Calculated properties

monoclinic NiIr3Sb8 (space group P2/m, #10) | DFT-r2SCAN | conventional cell volume 268.6 Å³ | number of formula units Z 1
orthorhombic GaAlGeO5 (space group Pnma, #62) | DFT-HSE06 | conventional cell volume (Z = 4) 329.3 Å³
orthorhombic SrGa2Se2S2 (space group Cccm, #66) | r2SCAN+rVV10 | conventional cell volume (28 atoms) 700.3 Å³
Au4In3Sn (space group I4/mmm) | DFT-r2SCAN | conventional cell volume 367.4 Å³ | number of atoms in the cell 16
3R-tungsten disulfide | optB88-vdW | conventional cell volume (hexagonal axes, 9 atoms) 165.9 Å³ | volume per atom 18.43 Å³
rhombohedral CsCd4As3 (space group R-3m, #166) | DFT-HSE06 | conventional cell volume (hexagonal axes, Z = 3) 684.2 Å³
tetragonal cobalt digermanide (space group I4/mcm, #140) | DFT-PBEsol | conventional cell volume (Z = 4) 162.5 Å³
gamma-nickel orthosilicate | DFT-HSE06 | conventional cell volume 520.8 Å³ | number of formula units Z 8
rhombohedral ordered In1.5Al0.5O3 (space group R3, #146) | DFT-r2SCAN | conventional cell volume (hexagonal axes, 30 atoms) 347.0 Å³
IrPd3Pt4 (space group I4/mmm) | DFT-r2SCAN | conventional cell volume (Z = 2) 239.5 Å³
monoclinic Sr5GeAs2 (space group P21/c, #14) | DFT-r2SCAN | conventional cell volume 1078 Å³ | number of atoms in the cell 32
trigonal HfTi2O6 (space group P-3m1, #164) | MACE-MPA-0 (machine-learned potential) | conventional cell volume (9 atoms) 89.09 Å³
hexagonal ordered Hf0.5Ti0.5Zn2Al (space group P-6m2, #187) | DFT-PBEsol | conventional cell volume (8 atoms) 126.3 Å³
orthorhombic Ba2GaSb2 (space group Ibam, #72) | r2SCAN+rVV10 | conventional cell volume (20 atoms) 724.4 Å³ | volume per atom 36.22 Å³
tetragonal Ga3(AsO4)(PO4)2 (space group I-4, #82) | DFT-r2SCAN | conventional cell volume 550.1 Å³ | number of atoms in the cell 36
monoclinic Ga2Al2SeS5 (space group Pc, #7) | optB86b-vdW | conventional cell volume 441.8 Å³ | number of formula units Z 2